With r2SCAN+rVV10, we obtain for an Al (111)/NiGe (210) (MnP type) stack (remark: this method failed its lab check) a work of separation (WoS) of 2.11 J/m², an effective work of adhesion min(W_sep, 2γ_metal) of 2.06 J/m² and a wetting angle θ of 0 °.
Calculations on VAgF6 in #132 with r2SCAN+SOC (remark: The undoped crystal's own electrons and holes change the coefficient by 10 μV/K or more up to 10¹⁹ per cm³ at 900 K, and the second set's often at heavier doping and lower temperature too. Those values hang on the gap, and on giving electrons and holes the same relaxation time. r2SCAN usually makes a gap too narrow. HSE06 gives these bands a gap of 2.40 eV; The holes are so heavy that they may hop rather than move in bands, which the calculation assumes) yield an undoped conductivity σ divided by scattering time τ at 600 K of 7.7e-05 ×10¹⁸ per Ω m s and an undoped conductivity σ divided by scattering time τ at 900 K of 0.0050 ×10¹⁸ per Ω m s.
Calculations on Pd7InBi2As2 in C2/m with r²SCAN yield a L* of 85, a color coordinate a* of 0.00, a CIELAB b* of 4 and a CIELAB chroma of 4.
Measurements on FePrO3 (Pnma) find a density of 6.789 g/cm³ (perovskite, from unit-cell volume). With r2SCAN+U, we obtain for FePrO3 perovskite (remark: 4f levels left out) an E_hull of 0.0 meV atom⁻¹, a density of 6.73 g/cm³ and a net magnetic moment excluding 4f moments of 0.00 μB per formula unit.
Calculations on Ga2ZnAgLa in #119 with r²SCAN yield an enthalpy of formation of -0.53 eV/atom.
Calculations on Cr3SeBr7 in #156 with r2SCAN+U+rVV10 yield a volume per atom of 25.4 Å³/atom.
Calculations on gamma-UNa2F6 with r2SCAN+U yield a mean atoms-in-molecules (AIM) charge on Na of 0.92 e, a mean atoms-in-molecules (AIM) charge on U of 2.87 e and a mean atoms-in-molecules (AIM) charge on F of -0.78 e.
Calculations on RhMg2Ca6 in #225 with r²SCAN yield a real part of the dielectric constant at a wavelength of 633 nm of -8.8 and an absorptive part ε_2 of the complex permittivity for 633 nm light of 5.2.
With r2SCAN+rVV10, we obtain for ZnCd2Te3 in #9 an energy separation ΔE to the next valence band of 0.00 eV.
With r2SCAN+rVV10, we obtain for BaAu2SiS4 in I222 (at 600 K) a lattice thermal conductivity κ_L of an individual 100 nm crystallite along the a axis of 1.1 W/m·K, a κ_L ∥ b (within one 100 nm grain) of 0.35 W/m·K and an intragrain lattice thermal conductivity along c for a grain size of 100 nm of 0.59 W/m·K.
With r²SCAN, we obtain for TaK5O4Cl2 in #38 an E_hull of 53 meV atom⁻¹, an E_coh of 4.51 eV/atom, a density of 3.06 g/cm³ and an E_form (SOC) of -2.332 eV/atom.
With r2SCAN+U, we obtain for Ga2CoNa2O6 in #12 a Co 3d electron count per atom (filled states) of 6.9, a centre of gravity of the occupied Co 3d states with respect to the top of the valence band of -3.28 eV, a Ga 4s electron count per atom (filled states) of 0.5, a centre of gravity of the occupied Ga 4s states with respect to the top of the valence band of -5.20 eV, a Ga 4p electron count per atom (filled states) of 0.7 and a centre of gravity of the occupied Ga 4p states with respect to the top of the valence band of -3.42 eV.